wurtzite MgSe, +1.5% biaxial strain in the (11-20) plane by PET-OMat-S (machine-learned potential) => atomic volume 27.4 Å³/atom
Cs3AgMn2Br8 (space group P-3m1) by r2SCAN+U+rVV10 => magnetic ordering temperature in the mean-field approximation 4.6 K, Weiss constant θ -14 K, spin wave (SW) bandwidth WSW 0.81 meV
PTeCl9 (space group Ima2) by r2SCAN+rVV10 shifted to the HSE06 gap => a-axis refractive index at 589 nm 2.08, nb(589 nm) 2.17, refractive index along the c axis at 589 nm 2.18
Ca2InSn5 (space group Pbam) by r2SCAN => (ρλ)_max (worst transport axis) 15.3 ×10⁻¹⁶ Ω m²
RbKHgO2 (space group I4mm) by r2SCAN => calculated Eg^dir (with SOC) 2.61 eV
FeSi-type CrSi by optB88-vdW => site-resolved spin magnetic moment of Cr 0.25 Bohr magnetons
film of cubic Pb (100) on orthorhombic GeAsSe (001) by r2SCAN+rVV10 => shortest interfacial contact distance 3.45 Å, interface dipole potential -0.489 eV
Na2GeTe4 (space group P21/c) by HSEsol => calculated band-gap energy 1.20 eV
MoAl4 (space group I4/m) by SOGGA => electronic density of states near the Fermi level (within about 0.2 eV) 0.514 states/eV per atom
Ba(OH)Br (space group Pnma), N dopant on an O site (N_O) by r2SCAN with HSE06 band edges => ZPL (h⁺ capture at q = -1) 3.26 eV, Franck–Condon shift for hole capture at charge -1 1.07 eV, mean energy of the phonons coupled to hole capture by a centre of charge -1 27 meV, lower bound on the Huang–Rhys factor S for hole capture in charge state -1 39.5, classical nonradiative hole-trapping barrier (defect charge -1 before capture) 1.12 eV, peak emission energy Eem for hole capture at charge -1 (if radiative) 2.19 eV
NaIn2Br3 (space group Immm) by HSE06 => calculated band-gap energy 2.32 eV
pyrargyrite Ag3SbS3 (space group R3c) by HSE06+SOC => intrinsic Seebeck coefficient along the a axis at 900 K 187 μV K⁻¹, c-axis Seebeck coefficient αc (undoped, T = 900 K) -407 μV K⁻¹
Ti3Ru2Zn (space group P4/mmm) by r2SCAN => Ti–Ru nearest-neighbor distance 2.64 Å, Ti–Zn nearest-neighbor distance 2.70 Å
WMo3Te2Se2S4 (space group P3m1) by r2SCAN+rVV10 => Im ε_inter at ħω = 0.5 eV 0.02, Im ε_inter at ħω = 0.75 eV 0.07, Im ε_inter at ħω = 1 eV 1.5, Im ε_inter at ħω = 1.25 eV 3.0, Im ε_inter at ħω = 1.5 eV 4.4, Im ε_inter at ħω = 2 eV 8.5
Cd3ZnS3Te (space group Pm), -1% biaxial strain in the (010) plane by DD-r2SCANH => calculated lowest direct bandgap 2.306 eV
YRuZn2 (space group P2_1/m) by r2SCAN => mean atoms-in-molecules (AIM) basin volume for Y 15.4 Å3, mean atoms-in-molecules (AIM) basin volume for Ru 22.1 Å3, mean atoms-in-molecules (AIM) basin volume for Zn 16.5 Å3